Computed values

Compound, Symmetry, Functional, Fermi velocity [10⁵ m/s]
Y5GaGe2, Cmcm, r2SCAN, 1.42